Calculated properties

GaBiTeO6 (space group P312, trigonal), V_Ga defect | r2SCAN with HSE06 band edges (remark: further charges may be stable) | (0/+1) charge transition level above the VBM 0.21 eV | (0/+1) charge transition level below the CBM 3.37 eV | (−2/0) charge transition level above the VBM 0.58 eV | (−2/0) charge transition level below the CBM 3.00 eV | (−3/−2) charge transition level above the VBM 0.60 eV | (−3/−2) charge transition level below the CBM 2.98 eV
tellurium trioxide (TeO3) (space group R-3c, rhombohedral), Te_i defect | DD-RSH-CAM | (+5/+6) charge transition level above the VBM 1.25 eV | (+5/+6) charge transition level below the CBM 2.81 eV | (+4/+5) charge transition level above the VBM 1.27 eV | (+4/+5) charge transition level below the CBM 2.79 eV | (+2/+4) charge transition level above the VBM 2.71 eV | (+2/+4) charge transition level below the CBM 1.35 eV
AuGeAs (space group C2), Se on As's site | HSE06 hybrid DFT | (0/+1) charge transition level above the VBM 0.45 eV | (0/+1) charge transition level below the CBM 0.00 eV
CuInZrSe3 (space group Cmcm), interstitial Se | r2SCAN with HSE06 band edges (remark: further charges may be stable) | (−2/0) charge transition level above the VBM 0.77 eV | (−2/0) charge transition level below the CBM 0.02 eV
silver metaphosphate (AgPO3) (space group P2_1/c, monoclinic), Cl_O defect, crystallographic site 4e, x/a = 0.12, y/b = 0.49, z/c = 0.67 | r2SCAN with HSE06 band edges | (−1/+1) charge transition level above the VBM 2.24 eV | (−1/+1) charge transition level below the CBM 1.58 eV
lithium orthogermanate (Li4GeO4) (space group Cmcm, orthorhombic), O_i defect | HSE06 hybrid DFT | (0/+1) charge transition level above the VBM 1.12 eV | (0/+1) charge transition level below the CBM 5.08 eV | (−2/0) charge transition level above the VBM 3.81 eV | (−2/0) charge transition level below the CBM 2.38 eV
α-quartz SiO2 (space group P3221), B on Si's site next to N on O's site | HSE06 hybrid DFT | (0/+1) charge transition level above the VBM 2.44 eV | (0/+1) charge transition level below the CBM 5.35 eV | (−1/0) charge transition level above the VBM 3.40 eV | (−1/0) charge transition level below the CBM 4.38 eV | (−2/−1) charge transition level above the VBM 5.74 eV | (−2/−1) charge transition level below the CBM 2.05 eV
thorium nitride bromide (ThNBr) (space group P4/nmm, tetragonal), S_N defect | r2SCAN+rVV10 with HSE06 band edges | (0/+1) charge transition level above the VBM 3.60 eV | (0/+1) charge transition level below the CBM 0.02 eV
BeHg2Te3 (space group Cmc2_1, orthorhombic), H_i defect | r2SCAN+rVV10 with HSE06 band edges | (−1/+1) charge transition level above the VBM 0.66 eV | (−1/+1) charge transition level below the CBM 0.56 eV
CaSrTeSe (space group R3m, rhombohedral), Dy_Ca defect | HSE06 hybrid DFT (remark: 4f levels left out) | (0/+1) charge transition level above the VBM 2.37 eV | (0/+1) charge transition level below the CBM 0.04 eV
Ba3Ca2Si2N6 (space group C2/c), Ca vacancy | DD-RSH-CAM (remark: further charges may be stable) | (−2/−1) charge transition level above the VBM 1.30 eV | (−2/−1) charge transition level below the CBM 1.81 eV
Ge3Sb2O9 (space group P6_3/m, hexagonal), H_i defect | r2SCAN+rVV10 with HSE06 band edges | (−1/+1) charge transition level above the VBM 2.72 eV | (−1/+1) charge transition level below the CBM 1.76 eV
Ga2Ca3P4 (space group C2/c, monoclinic), O_P defect, 8f site, fractional coordinates 0.15, 0.09, 0.94 | r2SCAN with HSE06 band edges (remark: further charges may be stable) | (−1/+1) charge transition level above the VBM 0.92 eV | (−1/+1) charge transition level below the CBM 0.77 eV
HgAg2GeS4 (space group I-42m, tetragonal), Ge_Hg defect | HSE06 hybrid DFT (remark: further charges may be stable) | (0/+2) charge transition level above the VBM 0.59 eV | (0/+2) charge transition level below the CBM 0.64 eV
ZrCa2O4 (space group Pbam, orthorhombic), Zr_Ca defect | r2SCAN with HSE06 band edges (remark: further charges may be stable) | (+1/+2) charge transition level above the VBM 4.47 eV | (+1/+2) charge transition level below the CBM 0.99 eV
amorphous LaAlO3, Si on O's site, mean over sites | r2SCAN meta-GGA (remark: the same calculation in HSE06 failed its lab check; a learned potential made the glass) | (+1/+2) charge transition level above the VBM 3.42 eV | (0/+1) charge transition level above the VBM 2.95 eV | (−1/0) charge transition level above the VBM 3.62 eV | (−2/−1) charge transition level above the VBM 3.08 eV | (0/+2) charge transition level above the VBM 3.19 eV | (−2/0) charge transition level above the VBM 3.35 eV
beta-gallium(III) oxide (space group C2/m, monoclinic), nearest-neighbor Hf_Ga–S_O pair | HSE06 hybrid DFT | (+1/+3) charge transition level above the VBM 1.29 eV | (+1/+3) charge transition level below the CBM 2.89 eV
Ruddlesden-Popper barium orthostannate (space group I4/mmm, tetragonal), Sn_i defect | r2SCAN with HSE06 band edges | (+2/+4) charge transition level above the VBM 1.85 eV | (+2/+4) charge transition level below the CBM 2.52 eV | (−2/−1) charge transition level above the VBM 4.02 eV
CuTb3SiSe7 (space group P6_3, hexagonal), V_Cu defect | DD-RSH-CAM (remark: further charges may be stable; 4f levels left out) | (0/+1) charge transition level above the VBM 0.26 eV | (0/+1) charge transition level below the CBM 2.30 eV | (−1/0) charge transition level above the VBM 0.39 eV | (−1/0) charge transition level below the CBM 2.17 eV
AlSiO3 (space group P-31m, trigonal), F_O defect | r2SCAN with HSE06 band edges | (0/+1) charge transition level above the VBM 4.26 eV | (0/+1) charge transition level below the CBM 2.55 eV | (−1/0) charge transition level above the VBM 4.97 eV | (−1/0) charge transition level below the CBM 1.84 eV
SnMg2SiP4 (space group I-4, tetragonal), C_P defect | r2SCAN with HSE06 band edges | (−1/0) charge transition level above the VBM 0.49 eV | (−1/0) charge transition level below the CBM 1.85 eV
HZO (HfZrO4) (space group Pc, monoclinic), nearest-neighbor La_Hf–W_Hf pair, long-range-ordered alloy | r2SCAN meta-GGA | (+1/+2) charge transition level above the VBM -0.11 eV | (0/+1) charge transition level above the VBM 2.63 eV | (−1/0) charge transition level above the VBM 3.02 eV | (−2/−1) charge transition level above the VBM 4.05 eV
amorphous Ta2O5, Co on Ta's site, mean over sites | r2SCAN meta-GGA (remark: the same calculation in HSE06 failed its lab check; a learned potential made the glass) | (−1/0) charge transition level above the VBM 0.83 eV | (−2/−1) charge transition level above the VBM 1.25 eV | (−3/−2) charge transition level above the VBM 2.20 eV | (−4/−3) charge transition level above the VBM 4.00 eV | (−2/0) charge transition level above the VBM 1.04 eV
IrRhHf2As2 (space group Pm, monoclinic), V_Hf defect, site 1a: 0 0 0 | r2SCAN with HSE06 band edges | (0/+1) charge transition level above the VBM 0.33 eV | (0/+1) charge transition level below the CBM 0.23 eV | (−1/0) charge transition level above the VBM 0.47 eV | (−1/0) charge transition level below the CBM 0.10 eV
Bi2Ge3O9 (space group P6_3/m, hexagonal), F_O defect, Wyck. 12i, x/a = 0.08, y/b = 0.65, z/c = 0.6 | r2SCAN with HSE06 band edges | (−1/+1) charge transition level above the VBM 2.94 eV | (−1/+1) charge transition level below the CBM 1.59 eV
Ga2AgAsSe2 (space group I-4m2, tetragonal), V_Se defect | r2SCAN+rVV10 with HSE06 band edges | (−1/0) charge transition level above the VBM 0.64 eV | (−1/0) charge transition level below the CBM 0.28 eV
TmCsS2 (space group R-3m, rhombohedral), V_S defect | r2SCAN+rVV10 with HSE06 band edges (remark: further charges may be stable; 4f levels left out) | (+1/+2) charge transition level above the VBM 1.86 eV | (+1/+2) charge transition level below the CBM 1.14 eV | (0/+1) charge transition level above the VBM 2.88 eV | (0/+1) charge transition level below the CBM 0.13 eV
AgInS2O8 (space group C2/m, monoclinic), Ag_In defect | r2SCAN with HSE06 band edges (remark: further charges may be stable) | (−2/−1) charge transition level above the VBM 2.81 eV | (−2/−1) charge transition level below the CBM 1.50 eV
scandium sesquisulfide (Sc2S3) (space group P-1, triclinic), N_S defect, Wyck. 2i, x/a = 0.34, y/b = 0.62, z/c = 0.12 | r2SCAN with HSE06 band edges | (−1/+1) charge transition level above the VBM 0.21 eV | (−1/+1) charge transition level below the CBM 2.02 eV
Zn2Si2SbAs3 (space group C2, monoclinic), Fe_Zn defect | r2SCAN with HSE06 band edges | (0/+1) charge transition level above the VBM 0.08 eV | (0/+1) charge transition level below the CBM 1.30 eV | (−1/0) charge transition level above the VBM 0.94 eV | (−1/0) charge transition level below the CBM 0.44 eV
alpha-Zn2V2O7 (space group C2/c), O vacancy, site 8f at 0.22 0.42 0.11 | DD-RSH-CAM | (+1/+2) charge transition level above the VBM 2.64 eV | (+1/+2) charge transition level below the CBM 3.17 eV
Zn2HgTe3 (space group Cc, monoclinic), H_i defect | DD-RSH-CAM | (−1/+1) charge transition level above the VBM 1.27 eV | (−1/+1) charge transition level below the CBM 0.51 eV